Simulation summary

Formula	Space group	System	Method	Remark	Result
tetragonal TiPd8	#139	-	r²SCAN	-	real part of the dielectric function at 633 nm -8.7; imaginary permittivity ε″ at 633 nm 30
orthorhombic SrCuSbS3	#55	-	r²SCAN	-	zz component of the Cu electric-field-gradient tensor in its principal axis system 2.39 ×10²¹ V/m²; asymmetry parameter of the electric field gradient at Cu 0.89; magnitude of the Cu quadrupole coupling constant 12.7 MHz; highest nuclear quadrupole resonance frequency of copper 7.15 MHz
Ga2SbP	I-42d	-	r²SCAN	-	LTC in the direction of easiest heat flow at room temperature from the phonon Boltzmann equation at the r2SCAN level 29.30 W m-1 K-1
Cu2HgSiS4	Pmn21	F on S's site, site 4b at 0.22 0.84 0.14, in the growth that favours it most	r2SCAN with HSE06 band edges	-	formation energy in the +1 charge state with the Fermi level at the valence band maximum 0.37 eV; formation energy in the -1 charge state with the Fermi level at the valence band maximum 3.20 eV
orthorhombic YNi5Si2	#71	-	r²SCAN	-	Y 4d contribution to N(E_F) in states per eV per Y atom 0.34; Ni 3d contribution to N(E_F) in states per eV per Ni atom 0.51; Si 3p contribution to N(E_F) in states per eV per Si atom 0.28
triclinic SnNbSe4	#2	-	r2SCAN+rVV10	-	net magnetic moment μ 0.00 Bohr magnetons per atom
CaNiF6	R-3	-	self-consistent phonons (a learned potential corrected by r2SCAN, on DFT's structure as the potential relaxed it when warm)	-	vibrational free energy at room temperature from SCPH with an r2SCAN-corrected potential 25.0 meV per atom; volume at room temperature from SCPH with an r2SCAN-corrected machine-learned potential 13.06 Å3/atom; SCPH anharmonicity parameter σ at room temperature with an interatomic potential corrected to the r2SCAN level 0.246
orthorhombic Sc2MnCuSn4	#38	-	GGA-PBEsol	-	electronic DOS in a window of about ±0.2 eV centered on the Fermi energy 0.540 states/eV per atom; spin polarization near the Fermi level 4.72 %; maximum spin magnetic moment on a single atom 2.433 μ_B
CsRb2AuO2	Pnma	-	r2SCAN+rVV10	-	magnitude of the Rb quadrupole coupling constant 28.6 MHz; highest nuclear quadrupole resonance frequency of rubidium 15.3 MHz
cubic Sr3Ni4In4	#217	-	GGA-PBEsol	-	shear elastic modulus 29 GPa; E-modulus 76 GPa
monoclinic HgCdO2	#12	-	r²SCAN	-	frequency of the most intense Raman mode 644 cm⁻¹; area percentage of the strongest Raman peak 77; absolute Raman efficiency of the dominant peak 2700 ×10⁻⁹ per cm per sr; differential Raman cross section per unit volume summed over all lines 3500 ×10⁻⁹ per cm per sr; orientationally averaged clamped-ion permittivity 5.13
monoclinic Tl2CdBr8	#12	-	r2SCAN+rVV10	-	energy offset between the first and second valence bands 0.01 eV
orthorhombic BaAgAuGa2	#44	-	r²SCAN	-	interband ε_2 at 3 eV 7.1; interband ε_2 at 5 eV 5.1
Cs3AlO3	P21/c	(110) surface, ending in Cs over Cs, O (out of CsO), CsO, Cs, AlO, O, AlO, Cs, O (out of CsO) and CsO, from the bulk band edges	r²SCAN	-	surface ionisation energy 2.58 eV
monoclinic Ta4Nb3W2	#12	-	r²SCAN	-	Ta 5d contribution to N(E_F) in states per eV per Ta atom 0.98; Nb 4d contribution to N(E_F) in states per eV per Nb atom 0.94; W 5d contribution to N(E_F) in states per eV per W atom 0.64
CaTiO3(010) on a BaSrTi2O6(110) [perovskite (100)] substrate	-	-	r2SCAN+rVV10 with HSE06 band edges	-	valence-band offset (CaTiO3 minus BaSrTi2O6) -0.382 eV; conduction-band offset (CaTiO3 minus BaSrTi2O6) 0.239 eV
AgInTe2	Pna21	electrons	r2SCAN + SOC	The undoped crystal's own electrons and holes change the coefficient by 10 μV/K or more up to 10¹⁸ per cm³ at 900 K, and the second set's often at heavier doping and lower temperature too. Those values hang on the gap, and on giving electrons and holes the same relaxation time. r2SCAN usually makes a gap too narrow. HSE06 gives these bands a gap of 0.85 eV	peak τ-scaled power factor σS²/τ at 900 K under the constraint abs(S) ≥ 100 μV K⁻¹ 5.0 ×10¹⁰ W/(m K² s)
LaCuFeO4(O2)	P1	-	r2SCAN+U and HSE06	-	frequency of the strongest IR mode 557 cm⁻¹; intensity of the strongest IR band 990 km/mol; IR intensity summed over all modes 5270 km/mol; highest polar LO phonon frequency 1192 cm⁻¹
tetragonal NiAuGa4	#123	-	r²SCAN	metallic, and in good metals electrons carry most of the heat	bulk-to-shear modulus ratio 2.91; P-wave velocity V_P 4.21 km s⁻¹; shear sound velocity 2.04 km s⁻¹; mean sound speed 2.29 km s⁻¹; Θ_D 267 K; minimum phonon thermal conductivity 0.71 W m-1 K-1
trigonal Ho2CN2O2	#164	-	r²SCAN	-	formation enthalpy -2.43 eV atom⁻¹
antiperovskite Ni3InN	-	valence-band holes	r2SCAN + SOC	The undoped crystal's own electrons and holes change the coefficient by 10 μV/K or more up to 10²¹ per cm³ at 300 K, up to 10²¹ at 600 K and up to 10²¹ at 900 K, and the second set's often at heavier doping and lower temperature too. Those values hang on the overlap, and on giving electrons and holes the same relaxation time. r2SCAN can close a real gap. HSE06 gives these bands no gap	maximum power factor divided by relaxation time at room temperature 1.7 ×10¹⁰ W/(m K² s); maximum power factor divided by relaxation time at 600 K 4.1 ×10¹⁰ W/(m K² s); maximum power factor divided by relaxation time at 900 K 3.9 ×10¹⁰ W/(m K² s)
triclinic Sr2MoO5	#1	-	r²SCAN	-	shear elastic modulus 30.5 GPa; E-modulus 77.8 GPa; Poisson ratio (ν) 0.28; ρ_calc 4.44 g/cm3; bulk modulus B 56.7 GPa; Ranganathan–Ostoja-Starzewski anisotropy index 0.75
Ca2NpTaN5	Cmc21	-	r²SCAN	-	hull distance 58 meV per atom; cohesion energy 5.85 eV atom⁻¹; ρ_calc 7.24 g/cm3; formation energy E_f calculated with spin–orbit coupling (SOC) -1.388 eV atom⁻¹
tetragonal Cs2MnF5	#123	-	r2SCAN+U and HSE06	-	frequency of the strongest IR mode 555 cm⁻¹; intensity of the strongest IR band 714 km/mol; IR intensity summed over all modes 1512 km/mol; highest polar LO phonon frequency 600 cm⁻¹